{"formula": "tetragonal Ru4Al3B2", "sg": "P4/mmm", "xc": "DFT (r2SCAN)", "conventional cell volume (18 atoms) [Å³]": 210.6}
{"formula": "rhombohedral Hf2Zr2TiO10", "sg": "R-3m", "xc": "MACE-MPA-0 (machine-learned potential)", "conventional cell volume (hexagonal axes) [Å³]": 486.2, "number of formula units Z": 3, "volume per atom [Å³]": 10.81}
{"formula": "Fe3Au5", "sg": "P2/m", "xc": "DFT (PBEsol)", "remark": "not the ground state", "conventional cell volume [Å³]": 122.8, "number of formula units Z": 1}
{"formula": "hexagonal Y3IrCuNiAl3", "sg": "P-62c", "xc": "SevenNet-0 (machine-learned potential)", "conventional cell volume [Å³]": 344.3, "number of formula units Z": 2}